formula & method & remark & result \\
\hline
AgIn2 with Ga on 5 of 16 In sites & r²SCAN & - & relative formation volume -3.43 %; enthalpy of formation from the elements 0.0127 eV/atom; energy relative to the lowest-energy decomposition products 0.050 eV/atom \\
Au-doped Cu$_{5}$Sn$_{4}$ (Au on 7/15 Cu sites) & r²SCAN & - & relative formation volume -2.45 %; enthalpy of formation from the elements -0.0893 eV/atom; energy relative to the lowest-energy decomposition products 0.034 eV/atom \\
AuIn$_{2}$-based alloy with site fractions of 1/7 Fe on the Au sublattice and 1/14 Ga on the In sublattice & r²SCAN & - & relative formation volume 0.630 %; enthalpy of formation from the elements -0.236 eV/atom; energy relative to the lowest-energy decomposition products 0.042 eV/atom \\
PtSb$_{2}$ phase & r²SCAN & - & relative formation volume -12.4 %; enthalpy of formation from the elements -153.6 kJ/mol; energy relative to the lowest-energy decomposition products -72 kJ/mol; elastic modulus 175 GPa; B 117 GPa; shear modulus 70 GPa \\
Pt$_{2}$Al$_{3}$ phase & r²SCAN & - & relative formation volume 1.74 %; enthalpy of formation from the elements -525 kJ/mol; energy relative to the lowest-energy decomposition products -28.5 kJ/mol; elastic modulus 221 GPa; B 169 GPa; shear modulus 86 GPa \\
Ag$_{3}$Sn-based alloy with site fractions of 7/18 Zn on the Ag sublattice and 1/6 Ga on the Sn sublattice & r²SCAN & it fails the test of stability & relative formation volume -1.84 %; enthalpy of formation from the elements 0.0525 eV/atom; energy relative to the lowest-energy decomposition products 0.075 eV/atom \\
PdSn$_{2}$ phase & r²SCAN & - & relative formation volume -6.52 %; enthalpy of formation from the elements -121.41 kJ/mol; energy relative to the lowest-energy decomposition products -7.08 kJ/mol \\
Bi-doped Ni$_{13}$In$_{9}$ (Bi on 2/9 In sites) & r²SCAN & - & relative formation volume -17.07 %; enthalpy of formation from the elements -0.0537 eV/atom; energy relative to the lowest-energy decomposition products 0.0878 eV/atom \\
Ag-doped PtIn$_{2}$ (Ag on 3/7 Pt sites) & r²SCAN & - & relative formation volume -1.10 %; enthalpy of formation from the elements -0.371 eV/atom; energy relative to the lowest-energy decomposition products -0.0050 eV/atom \\
PdSn2 with Sb on 8 of 16 Sn sites & r²SCAN & it fails the test of stability & relative formation volume -8.46 %; enthalpy of formation from the elements -0.278 eV/atom; energy relative to the lowest-energy decomposition products 0.10 eV/atom \\
Sb-doped AuIn$_{2}$ (Sb on 7/14 In sites) & r²SCAN & it fails the test of stability & relative formation volume 0.605 %; enthalpy of formation from the elements -0.0741 eV/atom; energy relative to the lowest-energy decomposition products 0.11 eV/atom \\
Ag$_{3}$Sn-based alloy with site fractions of 9/18 Au on the Ag sublattice and 1/6 Pb on the Sn sublattice & r²SCAN & - & relative formation volume -4.51 %; enthalpy of formation from the elements -0.0512 eV/atom; energy relative to the lowest-energy decomposition products 0.037 eV/atom \\
In-doped Ni$_{2}$Ga (In on 2/8 Ga sites) & r²SCAN & it fails the test of stability & relative formation volume -15.0 %; enthalpy of formation from the elements -0.249 eV/atom; energy relative to the lowest-energy decomposition products 0.048 eV/atom \\
Cu$_{3}$Sn-based alloy with site fractions of 6/30 Ag on the Cu sublattice and 2/10 Sb on the Sn sublattice & r²SCAN & it fails the test of stability & relative formation volume -7.98 %; enthalpy of formation from the elements 0.0343 eV/atom; energy relative to the lowest-energy decomposition products 0.055 eV/atom \\
PtAl-based alloy with site fractions of 4/12 Ag on the Pt sublattice and 6/12 Ga on the Al sublattice & r²SCAN & it fails the test of stability & relative formation volume -8.72 %; enthalpy of formation from the elements -0.633 eV/atom; energy relative to the lowest-energy decomposition products 0.10 eV/atom \\
Ni$_{2}$Ga$_{3}$ phase & r²SCAN & - & relative formation volume -13.60 %; enthalpy of formation from the elements -206.10 kJ/mol; energy relative to the lowest-energy decomposition products -20.00 kJ/mol; elastic modulus 196.000 GPa; B 144.0 GPa; shear modulus 77.0 GPa \\
Ni3In & r²SCAN & - & relative formation volume -12.37 %; enthalpy of formation from the elements -22.24 kJ/mol; energy relative to the lowest-energy decomposition products 20.68 kJ/mol \\
Pb-doped AuSn (Pb on 5/10 Sn sites) & r²SCAN & - & relative formation volume 3.21 %; enthalpy of formation from the elements -0.1502 eV/atom; energy relative to the lowest-energy decomposition products -0.0179 eV/atom \\
Au7In3 with Ga on 5 of 18 In sites & r²SCAN & it fails the test of stability & relative formation volume -3.91 %; enthalpy of formation from the elements -0.149 eV/atom; energy relative to the lowest-energy decomposition products 0.0101 eV/atom \\
Bi-doped CuAl$_{2}$ (Bi on 2/16 Al sites) & r²SCAN & it fails the test of stability & relative formation volume -3.26 %; enthalpy of formation from the elements -0.0408 eV/atom; energy relative to the lowest-energy decomposition products 0.12 eV/atom \\
Cu$_{6}$Sn$_{5}$-based alloy with site fractions of 5/12 Ni on the Cu sublattice and 5/10 Bi on the Sn sublattice & r²SCAN & it fails the test of stability & relative formation volume -12.2 %; enthalpy of formation from the elements -0.0198 eV/atom; energy relative to the lowest-energy decomposition products 0.10 eV/atom \\
CoAl phase & r²SCAN & - & relative formation volume -15.1 %; enthalpy of formation from the elements -104.4 kJ/mol; energy relative to the lowest-energy decomposition products -48 kJ/mol; elastic modulus 284 GPa; B 195 GPa; shear modulus 113 GPa \\
Pb-doped AuSn$_{4}$ (Pb on 3/16 Sn sites) & r²SCAN & - & relative formation volume 0.646 %; enthalpy of formation from the elements -0.0674 eV/atom; energy relative to the lowest-energy decomposition products 0.035 eV/atom \\
Ag$_{3}$In phase & r²SCAN & - & relative formation volume -6.12 %; enthalpy of formation from the elements -15.88 kJ/mol; energy relative to the lowest-energy decomposition products 1.72 kJ/mol; elastic modulus 61.1 GPa; B 91 GPa; shear modulus 22 GPa \\